| Formula | Space group | System | Theory | Remark | Result |
|---|---|---|---|---|---|
| Cm2ReO5 | I4/m | - | DFT (r2SCAN) | - | distance to the next valence band of its spin 0.00 eV |
| monoclinic Au2(Se2O5)(SeO3)2 | C2/c | Au_i, assuming phase equilibrium with the bulk decomposition products | r2SCAN with HSE06 band edges | further charges may be stable | formation energy with Fermi level in mid gap 1.38 eV |
| amorphous As27Se73 | - | - | r2SCAN+rVV10 | a learned potential made the glass; this method failed its lab check; its conductivities tend to be low | Allen-Feldman thermal conductivity at 300 K 0.143 W/(m K); thermal diffusivity at 300 K 0.107 mm²/s |
| triclinic MnRhVSe4 | P1 | - | DFT (r2SCAN) | - | electrons per atom (filled shells, Se 4p) 4.6; band centre from the valence band top (filled shells, Se 4p) -3.53 eV |
| orthorhombic Ca3TeSe2 | Immm | - | r2SCAN+rVV10 | - | volume 27.8 Å³ per atom |
| MgZn4Al | F-43m | - | DFT (r2SCAN) | - | interband ε2 (0.5 eV) 133; interband ε2 (0.75 eV) 198; interband ε2 (1 eV) 89; interband ε2 (1.25 eV) 63; interband ε2 (1.5 eV) 45; interband ε2 (2 eV) 18 |
| tetragonal Ca2Mn2ZnAs2O2 | I4/mmm | - | DFT (r2SCAN) | - | magnetic moment 0.00 μB per atom |
| orthorhombic InGa2Al2N5 | Imm2 | - | DFT (PBEsol) | - | lowest optical phonon at the zone centre (negative if imaginary) 100.1 cm⁻¹; mean electronic relative permittivity 5.876; mean lattice thermal conductivity at 300 K 73.56 W/(m K); mean lattice thermal conductivity at 300 K with a single isotope of each element 77.74 W/(m K); long-wavelength refractive index (mean over directions) 2.424 |
| tetragonal NiPt3Cu12 | P4/mmm | - | DFT (r2SCAN) | - | reflectance (450 nm) 58 %; reflectance (550 nm) 61 %; reflectance (633 nm) 66 %; reflectance (650 nm) 66 % |
| triclinic WSb2O6 | P-1 | F_O, Wyckoff 2i, x = 0.27, y = 0.4, z = 0.81, growth conditions giving the defect its lowest formation energy | r2SCAN with HSE06 band edges | further charges may be stable | formation energy with Fermi level at valence band top (charge +1) -1.96 eV; formation energy with Fermi level at valence band top (charge 0) 0.47 eV |
| monoclinic BiCm3O3 | C2/m | - | DFT (r2SCAN) | - | electrons per atom (filled shells, Bi 6s) 1.6; band centre from the valence band top (filled shells, Bi 6s) -10.87 eV; electrons per atom (filled shells, Bi 6p) 3.8; band centre from the valence band top (filled shells, Bi 6p) -2.24 eV; electrons per atom (filled shells, Cm 6d) 1.4; band centre from the valence band top (filled shells, Cm 6d) -4.77 eV |
| tetragonal Hf2Ti2AsSb | I4mm | - | optB88-vdW | - | volume 19.0 Å³ per atom |
| Ba2AuCuAs2 | P-6m2 | at 6 GPa | DFT (r2SCAN) | - | volume 24.2 Å³ per atom |
| tetragonal BaCa2CuFe2O7 | P4/mmm | - | r2SCAN+U | - | magnetic moment 0.00 μB per atom |
| film of P4_2/mnm MgF2(101) on Pnma YFeO3(110), lattice match 2 | - | - | r2SCAN+rVV10 with HSE06 band edges | - | valence offset (film less substrate) -2.92 eV; conduction offset (film less substrate) 3.08 eV |
| P6/mmm YGa2(10-11) contact to I-42d MgGeAs2(110) | - | - | r2SCAN+rVV10 with HSE06 band edges | this method failed a lab check: a barrier's change between two metals on one substrate | electron barrier 0.464 eV; hole barrier 1.05 eV |
| CdSnCl6 | R-3 | - | DFT (PBEsol) | - | lowest optical phonon at the zone centre (negative if imaginary) 61.32 cm⁻¹; onset of strong absorption (10 per μm) 2.765 eV; reflectance at 589 nm 17.07 %; refractive index at 589 nm 2.404; extinction coefficient at 589 nm 0.087; refractive index at 193 nm 2.019 |
| tetragonal Sc2InSn2 | P4/mbm | - | DFT (r2SCAN) | - | field gradient Vzz (Sc) 2.62 ×10²¹ V/m²; field gradient's asymmetry (Sc) 0.18; quadrupole coupling size (Sc) 13.9 MHz; highest NQR line (Sc) 2.97 MHz; field gradient Vzz (In) -3.25 ×10²¹ V/m²; field gradient's asymmetry (In) 0.00 |
| tetragonal Ag2ZnGeS4 | I-42m | - | DFT (r2SCAN) | without LO-TO splitting | highest zone-center phonon 375 cm⁻¹ |
| RbK4Br5 | Immm | - | DFT (r2SCAN) | - | r2SCAN gap without the coupling 5.10 eV |
| D03 Ta3W | - | - | DFT (r2SCAN) | - | electrons per atom (filled shells, Ta 5d) 4.0; band centre from the Fermi level (filled shells, Ta 5d) -1.88 eV; electrons per atom (filled shells, W 5d) 5.0; band centre from the Fermi level (filled shells, W 5d) -1.97 eV |
| monoclinic VCrGe2 | P2_1/c | - | DFT (r2SCAN) | - | volume 15.4 Å³ per atom |
| monoclinic KFePuSe3 | P2_1/m | - | r2SCAN+rVV10 | - | energy above hull 42 meV/atom; cohesive energy 4.26 eV/atom; density 5.61 g/cm³; formation energy with spin-orbit coupling -1.308 eV/atom |
| triclinic Y4AlCl5 | P-1 | neutral Al_i, vs. pure elements, 30 atoms/cell | DFT (r2SCAN) | - | formation energy 1.16 eV |